r²SCAN run on Y3PdZn8 [R3m] finished: plasma energy ħω_p = 3.38 eV, rms Fermi velocity ⟨v_F²⟩^(1/2) = 4.29 ×10⁵ m/s, product of resistivity and mean free path = 19.3 ×10⁻¹⁶ Ω m², minimum plasma frequency = 3.16 eV, Drude plasma energy (maximum over directions) = 3.48 eV, product of resistivity and electron mean free path along the most favourable axis = 18.0 ×10⁻¹⁶ Ω m²
r²SCAN run on intermetallic Rh3Pt3Sn2 [Pmmm] finished: plasma energy ħω_p = 3.63 eV, rms Fermi velocity ⟨v_F²⟩^(1/2) = 3.47 ×10⁵ m/s, product of resistivity and mean free path = 13.5 ×10⁻¹⁶ Ω m², minimum plasma frequency = 3.45 eV, Drude plasma energy (maximum over directions) = 3.72 eV, product of resistivity and electron mean free path along the most favourable axis = 12.8 ×10⁻¹⁶ Ω m²
r²SCAN run on CuAu6Zn [P4/mmm] finished: plasma energy ħω_p = 7.36 eV, rms Fermi velocity ⟨v_F²⟩^(1/2) = 10.8 ×10⁵ m/s, product of resistivity and mean free path = 10.1 ×10⁻¹⁶ Ω m²
r²SCAN run on La2Ni4ZnGe3 [P-4m2] finished: plasma energy ħω_p = 3.78 eV, rms Fermi velocity ⟨v_F²⟩^(1/2) = 4.14 ×10⁵ m/s, product of resistivity and mean free path = 14.9 ×10⁻¹⁶ Ω m², minimum plasma frequency = 2.97 eV, Drude plasma energy (maximum over directions) = 4.13 eV, product of resistivity and electron mean free path along the most favourable axis = 12.4 ×10⁻¹⁶ Ω m²
r²SCAN run on Pd12Pt3Zn [P4/mmm] finished: plasma energy ħω_p = 4.33 eV, rms Fermi velocity ⟨v_F²⟩^(1/2) = 2.66 ×10⁵ m/s, product of resistivity and mean free path = 9.28 ×10⁻¹⁶ Ω m², minimum plasma frequency = 3.41 eV, Drude plasma energy (maximum over directions) = 4.72 eV, product of resistivity and electron mean free path along the most favourable axis = 7.92 ×10⁻¹⁶ Ω m²
r²SCAN+rVV10 run on cesium thallium uranium telluride (Cs3TlU2Te6) [C2/m] finished: plasma energy ħω_p = 0.40 eV, rms Fermi velocity ⟨v_F²⟩^(1/2) = 1.33 ×10⁵ m/s, product of resistivity and mean free path = 447 ×10⁻¹⁶ Ω m², minimum plasma frequency = 0.05 eV, Drude plasma energy (maximum over directions) = 0.56 eV, product of resistivity and electron mean free path along the most favourable axis = 236 ×10⁻¹⁶ Ω m²
r²SCAN run on AsP5Sc6 [C2/m] finished: plasma energy ħω_p = 2.69 eV, rms Fermi velocity ⟨v_F²⟩^(1/2) = 7.17 ×10⁵ m/s, product of resistivity and mean free path = 49.5 ×10⁻¹⁶ Ω m², minimum plasma frequency = 2.67 eV, Drude plasma energy (maximum over directions) = 2.72 eV, product of resistivity and electron mean free path along the most favourable axis = 48.4 ×10⁻¹⁶ Ω m²
r²SCAN run on intermetallic ScPdCuZn [F-43m] finished: plasma energy ħω_p = 6.19 eV, rms Fermi velocity ⟨v_F²⟩^(1/2) = 6.77 ×10⁵ m/s, product of resistivity and mean free path = 8.92 ×10⁻¹⁶ Ω m²
r²SCAN run on Mn6Fe7 [R-3m] finished: plasma energy ħω_p = 1.96 eV, rms Fermi velocity ⟨v_F²⟩^(1/2) = 1.89 ×10⁵ m/s, product of resistivity and mean free path = 28.1 ×10⁻¹⁶ Ω m², minimum plasma frequency = 0.85 eV, Drude plasma energy (maximum over directions) = 2.32 eV, product of resistivity and electron mean free path along the most favourable axis = 20.0 ×10⁻¹⁶ Ω m²
r²SCAN run on ordered In0.4Ga0.6 [R-3m] finished: plasma energy ħω_p = 9.40 eV, rms Fermi velocity ⟨v_F²⟩^(1/2) = 14.5 ×10⁵ m/s, product of resistivity and mean free path = 8.30 ×10⁻¹⁶ Ω m², minimum plasma frequency = 8.15 eV, Drude plasma energy (maximum over directions) = 9.97 eV, product of resistivity and electron mean free path along the most favourable axis = 7.33 ×10⁻¹⁶ Ω m²
r²SCAN+rVV10 run on copper antimony diselenide (CuSbSe2) [R3m] finished: plasma energy ħω_p = 2.21 eV, rms Fermi velocity ⟨v_F²⟩^(1/2) = 4.04 ×10⁵ m/s, product of resistivity and mean free path = 41.8 ×10⁻¹⁶ Ω m², minimum plasma frequency = 1.60 eV, Drude plasma energy (maximum over directions) = 2.46 eV, product of resistivity and electron mean free path along the most favourable axis = 33.4 ×10⁻¹⁶ Ω m²
r²SCAN run on Y2CuGa [P4/mmm] finished: plasma energy ħω_p = 3.97 eV, rms Fermi velocity ⟨v_F²⟩^(1/2) = 4.66 ×10⁵ m/s, product of resistivity and mean free path = 15.5 ×10⁻¹⁶ Ω m², minimum plasma frequency = 3.86 eV, Drude plasma energy (maximum over directions) = 4.02 eV, product of resistivity and electron mean free path along the most favourable axis = 15.3 ×10⁻¹⁶ Ω m²
r²SCAN run on intermetallic La5Zn [C2/m] finished: plasma energy ħω_p = 2.68 eV, rms Fermi velocity ⟨v_F²⟩^(1/2) = 2.82 ×10⁵ m/s, product of resistivity and mean free path = 20.7 ×10⁻¹⁶ Ω m², minimum plasma frequency = 2.41 eV, Drude plasma energy (maximum over directions) = 2.89 eV, product of resistivity and electron mean free path along the most favourable axis = 18.3 ×10⁻¹⁶ Ω m²
r²SCAN+U run on lead iron indium oxide (PbFeIn2O6) [R3] finished: plasma energy ħω_p = 1.07 eV, rms Fermi velocity ⟨v_F²⟩^(1/2) = 1.86 ×10⁵ m/s, product of resistivity and mean free path = 127 ×10⁻¹⁶ Ω m², spin polarization P of the electric current = 70 %
r²SCAN run on lanthanum rhodium germanide (La5RhGe2) [Pbam] finished: plasma energy ħω_p = 1.64 eV, rms Fermi velocity ⟨v_F²⟩^(1/2) = 2.14 ×10⁵ m/s, product of resistivity and mean free path = 43.4 ×10⁻¹⁶ Ω m², minimum plasma frequency = 1.09 eV, Drude plasma energy (maximum over directions) = 2.32 eV, product of resistivity and electron mean free path along the most favourable axis = 23.6 ×10⁻¹⁶ Ω m²
r²SCAN+rVV10 run on palladium rhodium telluride (Pd2RhTe6) [C2/m] finished: plasma energy ħω_p = 2.72 eV, rms Fermi velocity ⟨v_F²⟩^(1/2) = 4.83 ×10⁵ m/s, product of resistivity and mean free path = 35.9 ×10⁻¹⁶ Ω m², minimum plasma frequency = 1.70 eV, Drude plasma energy (maximum over directions) = 3.17 eV, product of resistivity and electron mean free path along the most favourable axis = 28.1 ×10⁻¹⁶ Ω m²
r²SCAN run on molybdenum gallium boride (Mo2GaB) [P63/mmc] finished: plasma energy ħω_p = 4.13 eV, rms Fermi velocity ⟨v_F²⟩^(1/2) = 4.23 ×10⁵ m/s, product of resistivity and mean free path = 13.5 ×10⁻¹⁶ Ω m², minimum plasma frequency = 3.52 eV, Drude plasma energy (maximum over directions) = 4.40 eV, product of resistivity and electron mean free path along the most favourable axis = 11.7 ×10⁻¹⁶ Ω m²
r²SCAN run on silver fluoride (Ag4F3) [Amm2] finished: plasma energy ħω_p = 2.81 eV, rms Fermi velocity ⟨v_F²⟩^(1/2) = 4.18 ×10⁵ m/s, product of resistivity and mean free path = 30.4 ×10⁻¹⁶ Ω m², minimum plasma frequency = 0.48 eV, Drude plasma energy (maximum over directions) = 3.70 eV, product of resistivity and electron mean free path along the most favourable axis = 17.9 ×10⁻¹⁶ Ω m²
r²SCAN run on vanadium cobalt arsenide (VCoAs) [P-62m] finished: plasma energy ħω_p = 1.32 eV, rms Fermi velocity ⟨v_F²⟩^(1/2) = 1.24 ×10⁵ m/s, product of resistivity and mean free path = 43.3 ×10⁻¹⁶ Ω m², minimum plasma frequency = 0.75 eV, Drude plasma energy (maximum over directions) = 2.03 eV, product of resistivity and electron mean free path along the most favourable axis = 19.8 ×10⁻¹⁶ Ω m²
r²SCAN run on intermetallic NbV2Al [P4/mmm] finished: plasma energy ħω_p = 2.75 eV, rms Fermi velocity ⟨v_F²⟩^(1/2) = 4.36 ×10⁵ m/s, product of resistivity and mean free path = 29.1 ×10⁻¹⁶ Ω m², minimum plasma frequency = 2.56 eV, Drude plasma energy (maximum over directions) = 3.10 eV, product of resistivity and electron mean free path along the most favourable axis = 23.0 ×10⁻¹⁶ Ω m²
r²SCAN run on scandium nickel germanide (Sc6NiGe2) [P-62m] finished: plasma energy ħω_p = 2.35 eV, rms Fermi velocity ⟨v_F²⟩^(1/2) = 2.51 ×10⁵ m/s, product of resistivity and mean free path = 26.1 ×10⁻¹⁶ Ω m², minimum plasma frequency = 1.33 eV, Drude plasma energy (maximum over directions) = 3.60 eV, product of resistivity and electron mean free path along the most favourable axis = 12.5 ×10⁻¹⁶ Ω m²
r²SCAN run on holmium cobalt germanide (Ho2Co3Ge5) [C2/c] finished: plasma energy ħω_p = 2.37 eV, rms Fermi velocity ⟨v_F²⟩^(1/2) = 2.87 ×10⁵ m/s, product of resistivity and mean free path = 29.1 ×10⁻¹⁶ Ω m², minimum plasma frequency = 2.20 eV, Drude plasma energy (maximum over directions) = 2.54 eV, product of resistivity and electron mean free path along the most favourable axis = 26.1 ×10⁻¹⁶ Ω m²
r²SCAN run on Al3CoCuNiZr3 [P-6] finished: plasma energy ħω_p = 1.69 eV, rms Fermi velocity ⟨v_F²⟩^(1/2) = 2.67 ×10⁵ m/s, product of resistivity and mean free path = 50.2 ×10⁻¹⁶ Ω m², minimum plasma frequency = 0.81 eV, Drude plasma energy (maximum over directions) = 2.69 eV, product of resistivity and electron mean free path along the most favourable axis = 20.8 ×10⁻¹⁶ Ω m²
r²SCAN run on yttrium cobalt cadmium carbide (Y2CoCdC) [P4/mmm] finished: plasma energy ħω_p = 2.96 eV, rms Fermi velocity ⟨v_F²⟩^(1/2) = 3.59 ×10⁵ m/s, product of resistivity and mean free path = 21.5 ×10⁻¹⁶ Ω m², minimum plasma frequency = 2.73 eV, Drude plasma energy (maximum over directions) = 3.06 eV, product of resistivity and electron mean free path along the most favourable axis = 20.5 ×10⁻¹⁶ Ω m²